G0W0 from r2SCAN run on Y2LiNCl2 (#194), start: r²SCAN finished: G0W0 quasiparticle lifetime of electrons 2 eV above the Fermi level = 4.4 fs, electron IMFP at 2 eV (G0W0) = 1.3 nm, electron IMFP at 5 eV (G0W0) = 0.4 nm
G0W0 from r2SCAN run on Au2Y5 (#15) finished: G0W0 quasiparticle lifetime of electrons 2 eV above the Fermi level = 3.4 fs, electron IMFP at 2 eV (G0W0) = 0.5 nm, electron IMFP at 5 eV (G0W0) = 0.2 nm, G0W0 quasiparticle lifetime of holes 2 eV below the Fermi level = 1.7 fs, inelastic mean free path (IMFP) of 2 eV holes from G₀W₀ = 0.4 nm